Compound & Space group & Theory & Remark & Result \\
\hline
D022 NbPd3 & I4/mmm & CHGNet 0.3.0 (machine-learned potential) & - & unit cell volume 125.8 Å³; number of formula units Z 2 \\
TiWCN & P3 & PET-OMat-S (machine-learned potential) & - & unit cell volume 130.9 Å³; number of atoms in the cell 12 \\
PdTe₅ & P2/m, #10 & r2SCAN+rVV10 & - & unit cell volume (6 atoms) 171.9 Å³ \\
ScReF₇ & I4mm, #107 & r2SCAN+rVV10 & - & unit cell volume (18 atoms) 243.5 Å³; volume per atom 13.53 Å³ \\
AuBiNb2O6 & Pmm2 & GGA-PBEsol & - & unit cell volume 129.7 Å³; number of formula units Z 1 \\
RhAgAuZn₃ & I4/mmm, #139 & BEEF-vdW & - & unit cell volume 379.0 Å³; number of formula units Z 4; volume per atom 15.79 Å³ \\
LaThN₂ & I4₁/amd, #141 & r²SCAN & - & unit cell volume (16 atoms) 285.9 Å³; volume per atom 17.87 Å³ \\
CsZr₂N₃ & P-3m1, #164 & r²SCAN & - & unit cell volume 93.90 Å³; number of formula units Z 1 \\
ZrSi₃O₈ & Cmmm, #65 & GGA-PBEsol & - & unit cell volume 216.9 Å³; number of formula units Z 2; volume per atom 9.039 Å³ \\
Ti₉Al₃CN₂ & P-3m1, #164 & GGA-PBEsol & - & unit cell volume (15 atoms) 207.3 Å³; volume per atom 13.82 Å³ \\
BaSrGe₆ & Fm-3m, #225 & r²SCAN & - & unit cell volume 751.4 Å³; number of formula units Z 4 \\
Ti3Mg5 & Pmmm & HSE & doubtful: it relaxed to a cell whose proportions differ from the given one's by over 8% & unit cell volume (Z = 1) 161.0 Å³ \\